First-principles data

- Bi4S3Te3 [R3m], 300 K: r²SCAN+rVV10 median MFP of heat-carrying phonons 40 nm, median group velocity of heat-carrying phonons 1.4 km/s, median lifetime of heat-carrying phonons 28 ps
- CdClO3V [Pnma], 300 K: r²SCAN median MFP of heat-carrying phonons 3.4 nm, median group velocity of heat-carrying phonons 2.2 km/s, median lifetime of heat-carrying phonons 2.4 ps
- NaNbO2F2 [P21/c], at 300 K: r²SCAN median MFP of heat-carrying phonons 7.1 nm, median group velocity of heat-carrying phonons 2.3 km/s, median lifetime of heat-carrying phonons 3.1 ps
- cubic O2Sn [Pa-3], 300 K: r²SCAN median MFP of heat-carrying phonons 47 nm, median group velocity of heat-carrying phonons 3.4 km/s, median lifetime of heat-carrying phonons 13 ps
- Ca4P2Te [I-42d], 300 K: r²SCAN+rVV10 median MFP of heat-carrying phonons 17 nm, median group velocity of heat-carrying phonons 2.6 km/s, median lifetime of heat-carrying phonons 5.2 ps
- Cs2HfS3 [Cmcm], 300 K: r²SCAN+rVV10 median MFP of heat-carrying phonons 4.4 nm, median group velocity of heat-carrying phonons 1.8 km/s, median lifetime of heat-carrying phonons 1.9 ps
- Sc2Te3 [Immm], 600 K: r²SCAN+rVV10 median MFP of heat-carrying phonons 12 nm, median group velocity of heat-carrying phonons 2.0 km/s, median lifetime of heat-carrying phonons 7.8 ps
- AuS [C2/m], 300 K: r²SCAN+rVV10 median MFP of heat-carrying phonons 50 nm, median group velocity of heat-carrying phonons 1.7 km/s, median lifetime of heat-carrying phonons 29 ps
- O3TiY [Cc], 300 K: r²SCAN+U median MFP of heat-carrying phonons 58 nm, median group velocity of heat-carrying phonons 3.8 km/s, median lifetime of heat-carrying phonons 12 ps
- Ge2O5Sr [P-1], 600 K: r²SCAN median MFP of heat-carrying phonons 8.7 nm, median group velocity of heat-carrying phonons 3.2 km/s, median lifetime of heat-carrying phonons 2.5 ps
- KGd2CuS4 [Cmcm], at 600 K: r²SCAN median MFP of heat-carrying phonons 16 nm, median group velocity of heat-carrying phonons 2.2 km/s, median lifetime of heat-carrying phonons 7.2 ps
- urusovite AlAsCuO5, 300 K: r²SCAN median MFP of heat-carrying phonons 76 nm, median group velocity of heat-carrying phonons 2.7 km/s, median lifetime of heat-carrying phonons 21 ps
- MgBeS2 [I-42d], at 300 K: r²SCAN median MFP of heat-carrying phonons 94 nm, median group velocity of heat-carrying phonons 3.8 km/s, median lifetime of heat-carrying phonons 23 ps
- NOTe2Y3 [Pnma], 300 K: r²SCAN median MFP of heat-carrying phonons 19 nm, median group velocity of heat-carrying phonons 1.9 km/s, median lifetime of heat-carrying phonons 9.6 ps
- N2OSrW [Pca21], 600 K: r²SCAN median MFP of heat-carrying phonons 6.5 nm, median group velocity of heat-carrying phonons 2.8 km/s, median lifetime of heat-carrying phonons 2.8 ps
- VSb(PO4)2 [P21/m], at 600 K: r²SCAN+U median MFP of heat-carrying phonons 8.8 nm, median group velocity of heat-carrying phonons 2.7 km/s, median lifetime of heat-carrying phonons 3.2 ps
- AsO6SrTa [P312], 600 K: r²SCAN median MFP of heat-carrying phonons 11 nm, median group velocity of heat-carrying phonons 2.6 km/s, median lifetime of heat-carrying phonons 4.0 ps
- AlInN2 [Pna21], 600 K: r²SCAN median MFP of heat-carrying phonons 210 nm, median group velocity of heat-carrying phonons 3.6 km/s, median lifetime of heat-carrying phonons 51 ps
- In2MnSSe3 [P1], 300 K: r²SCAN+rVV10 median MFP of heat-carrying phonons 75 nm, median group velocity of heat-carrying phonons 1.8 km/s, median lifetime of heat-carrying phonons 36 ps
- AgAlO4Si [I-4], 300 K: r²SCAN median MFP of heat-carrying phonons 5.3 nm, median group velocity of heat-carrying phonons 2.6 km/s, median lifetime of heat-carrying phonons 3.1 ps
- Al12CaO27Si4 [P-3], 600 K: r²SCAN median MFP of heat-carrying phonons 9.7 nm, median group velocity of heat-carrying phonons 5.4 km/s, median lifetime of heat-carrying phonons 2.0 ps
- Ba3Cr2WO9 [P63/mmc], at 300 K: r²SCAN+U median MFP of heat-carrying phonons 66 nm, median group velocity of heat-carrying phonons 3.1 km/s, median lifetime of heat-carrying phonons 17 ps
- SrCaGa2N2 [P4mm], at 600 K: r²SCAN median MFP of heat-carrying phonons 2.5 nm, median group velocity of heat-carrying phonons 2.4 km/s, median lifetime of heat-carrying phonons 1.3 ps
- CoMg14NiO16 [Pmmm], 600 K: r²SCAN+U median MFP of heat-carrying phonons 86 nm, median group velocity of heat-carrying phonons 5.7 km/s, median lifetime of heat-carrying phonons 16 ps